Calculated properties

When Ag3Cd2Sr (P6/mmm, no. 191) is calculated with r²SCAN, the unit cell volume (6 atoms) is 137.1 Å³.
When Pt3Co2Fe (Cm, no. 8) is calculated with MACE-MPA-0 (machine-learned potential) (remark: doubtful), the conventional cell volume (Z = 2) is 166.2 Å³.